{"compound": "Li7TaO6", "space_group": "R3", "system": "native Li interstitial (Li(i))", "method": "r2SCAN with HSE06 band edges", "remark": "further charges may be stable", "(+/0) level relative to the valence band maximum [eV]": 4.68, "donor ionization energy (+/0) [eV]": 1.42}
{"compound": "GaAl7O12", "space_group": "R-3", "system": "interstitial H (H(i))", "method": "HSE06", "remark": "further charges may be stable", "(+/-) level relative to the valence band maximum [eV]": 5.16, "(+/-) level's depth below the conduction band minimum [eV]": 2.29}
{"compound": "Sc2ZrN3", "space_group": "Immm", "system": "-1% uniaxial strain along [010]", "method": "MN15-L", "electronic density of states near the Fermi level (within about 0.2 eV) [states/eV per atom]": 0.175}
{"compound": "CrCoSi", "space_group": "Pnma", "system": "double counting: fixed, bands: r2scan, kelvin: 600", "method": "r2SCAN+DMFT at 600 K with a fixed double counting", "relative DMFT spectral weight of the magnetic ions at the poorer gap edge (taken as 0 for no gap or a gap set by a wide band) [%]": 0.00}
{"compound": "WRu5Si4", "space_group": "P4/mmm", "method": "r2SCAN", "mass density [g cm⁻³]": 10.40, "average nearest-neighbor distance ⟨dNN⟩ [angstrom]": 2.503, "a-axis lattice constant [angstrom]": 2.882, "lattice parameter c [angstrom]": 15.40, "average distance from the W site to its 14 nearest neighbors [angstrom]": 2.874}
{"compound": "BaSrTi2O6 (BST50)", "space_group": "I4mm", "method": "r2SCAN+SOC", "spin-orbit-induced spin splitting in the valence band [meV]": 0.00, "spin splitting of the conduction band [meV]": 0.00}
{"compound": "VGe", "space_group": "P213", "method": "r2SCAN+DMFT at 600 K with a fixed double counting, paramagnetic", "energy gap from paramagnetic DMFT [eV]": 0.0, "DMFT mass enhancement": 1.26, "Sommerfeld coefficient γ per formula unit from DMFT [mJ/(mol K²)]": 2.8, "DMFT instantaneous local magnetic moment [Bohr magnetons]": 1.86, "local magnetic moment at long times in dynamical mean-field theory [Bohr magnetons]": 0.17}
{"compound": "Mn2CrSe6", "space_group": "C2/m", "system": "at 300 K", "method": "r2SCAN+rVV10", "frequency ω at which the normalized cumulative κL reaches 50% [1/cm]": 55, "frequency ω at which the normalized cumulative κL reaches 90% [1/cm]": 101}
{"compound": "CsCaDyBr6", "space_group": "P-31c", "method": "r2SCAN+rVV10", "electron DOS effective mass [m_e]": 12, "effective DOS Nc (T = 300 K) [per cm³]": 1.1e+21, "spacing of the two lowest CBs [eV]": 0.00, "effective mass of holes [m_e]": 5.2, "effective hole mass for density of states calculations [m_e]": 11, "effective valence band density of states (300 K) [per cm³]": 8.6e+20}
{"compound": "NiSnF6", "space_group": "R-3", "system": "(01-12) surface, outermost layer a half layer of F, subsurface 2 F and NiSn", "method": "r2SCAN+U", "outward displacement of the outermost F atoms relative to the slab centre [angstrom]": 0.00}
{"compound": "HfZn8", "space_group": "I4/mmm", "method": "r2SCAN", "electronic density of states near the Fermi level (within about 0.4 eV) [states/eV per atom]": 0.336}
{"compound": "CaIn2Pb", "space_group": "P4/mmm", "method": "r2SCAN", "volume [Å³/atom]": 27.1}
{"compound": "MgGeN2", "space_group": "I-42d", "system": "self-trapped electron", "method": "r2SCAN", "remark": "no self-trapped carrier was found", "trapping energy E_trap [eV]": 0.00}
{"compound": "Y4CoAu3", "space_group": "P4/mmm", "method": "r2SCAN+SOC", "magnetocrystalline anisotropy energy per unit volume [MJ/m³]": 0.66, "magnetic anisotropy energy (MAE) [meV per magnetic atom]": 0.73, "spin magnetization [T]": 0.06}
{"compound": "Cs2(OH)I", "space_group": "P21/m", "method": "r2SCAN+rVV10", "ΔEf [eV per atom]": -1.58}
{"compound": "InGaP2", "space_group": "P3m1", "system": "+1.5% biaxial strain in the (0001) plane", "method": "r2SCAN", "out-of-plane strain ε⊥ for the (0001) orientation [%]": -0.624}